Calculated properties

Q: What does r²SCAN+U give for CuFeIrO6 [P-31c]?
A: The energy above hull is 130 meV/atom, the states at Fermi level is 0.31 per eV per atom, the unenhanced Sommerfeld coefficient is 6.48 mJ/(mol K²), the density is 7.34 g/cm³ and the formation energy with spin-orbit coupling is -0.921 eV/atom.